Compound  Space group  Method  Result
SrPt3  R-3m, #166  DFT (r2SCAN)  CIE 1976 lightness 83; CIELAB a* -1; colour coordinate b* 5; CIELAB chroma C* 5
MnGaAm2O6  P21/c, #14  r2SCAN+U  principal component of the electric field gradient at the manganese site -4.17 ×10²¹ V/m²; Mn quadrupolar asymmetry parameter ηQ 0.14; absolute value of eQV_zz/h at the manganese nucleus 33.3 MHz; frequency of the uppermost Mn NQR line 9.94 MHz; principal component of the electric field gradient at the gallium site -9.42 ×10²¹ V/m²; Ga quadrupolar asymmetry parameter ηQ 0.65
BaAgScS3  Pnma, #62  DFT (r2SCAN)  Pugh ratio (K/G) 1.92; longitudinal sound velocity 4.57 km/s; transverse sound velocity 2.53 km/s; vm 2.82 km/s; ΘD 294 K; minimum lattice thermal conductivity 0.66 W m⁻¹ K⁻¹
NiCu2Al3  Cmmm, #65  DFT (PBEsol)  lowest optical-branch frequency at the BZ center (negative for an imaginary mode) 61.73 cm-1; λ 0.270; electron mean free path (EMFP) at 300 K 22.06 nm